Compound; Symmetry; System; Method; Remark; Result
Sr3SiO5; P4/ncc; Si and Sr on each other's sites, charge: 0; r2SCAN; -; E_f (close antisite pair) 7.12 eV
monoclinic Fr2Na3Br5; C2/m; -; r2SCAN; -; CBM effective mass 0.34 m0
FeW on amorphous ZrO2; -; -; r²SCAN with HSE06 band edges; "a learned potential made the glass; doubtful"; p-type Schottky barrier 3.745 eV
monoclinic Cu2NiSiO4; P2/m; under uniaxial strain of +0.8% in the [001] direction; HSE06; -; average volume per atom 10 Å³/atom
orthorhombic CaAl4S7; Pmn21; -; r2SCAN; -; "maximum longitudinal piezoelectric stress coefficient 0.37 C/m²; effective d33 along the optimum direction 10.4 pC/N; maximum piezoelectric strain constant in shear 23.2 pC/N; hydrostatic d coefficient magnitude 7.3 pC/N; largest longitudinal piezoelectric voltage constant 141 mV m/N; highest electromechanical coupling constant K² (thickness mode) 4.3 %"
amorphous Ti28W28Co27N17; -; -; r2SCAN; a learned potential made the glass; "constant-volume specific heat (harmonic approximation, 100 K) 0.150 J g⁻¹ K⁻¹; constant-volume specific heat (harmonic approximation, 150 K) 0.200 J g⁻¹ K⁻¹; constant-volume specific heat (harmonic approximation, 200 K) 0.230 J g⁻¹ K⁻¹; constant-volume specific heat (harmonic approximation, 250 K) 0.249 J g⁻¹ K⁻¹; constant-volume specific heat (harmonic approximation, 300 K) 0.262 J g⁻¹ K⁻¹; constant-volume specific heat (harmonic approximation, 400 K) 0.276 J g⁻¹ K⁻¹"
U2SbN2; I4/mmm; (101) surface, 10.9 Å film; r2SCAN; -; magnetization M 0.6 μB per atom
monoclinic Ti5Si3Ge2; Cm; lattice fixed to that of Sn5Si3Ge2; HSE03; -; calculated band gap 0.0 eV
tetragonal Sc3RhZn2; P4/mmm; -; PBEsol; -; electronic DOS in a window of about ±0.2 eV centered on the Fermi energy 0.754 states/eV per atom
trigonal HfZr3Ti3Tl; P3m1; -; PET-OMAD-S (machine-learned potential); -; "elastic constant C11 109.2 GPa; elastic constant C12 115.9 GPa; elastic constant C13 65.54 GPa; elastic constant C33 167.4 GPa; elastic constant C44 26.86 GPa"
monoclinic BaMn2TiSi2O10; P21/m; -; r²SCAN+U; -; "DOS effective mass md* of the conduction band 3.3 m0; NC (300 K) 1.5e+20 cm^-3; ΔE to next CB (same spin) 0.69 eV; energy of the opposite-spin conduction band minimum above the CBM 2.81 eV; effective mass (holes) 5.8 m0; valence-band density-of-states effective mass 6.4 m0"
TiGeO4; Cmmm; at 600 K; r2SCAN; -; "100 × F_cubic/F_harmonic at classical thermal displacements 17; Γ_4ph as a percentage of Γ_total for heat-carrying phonons 13; coherence contribution to lattice thermal conductivity in percent 10"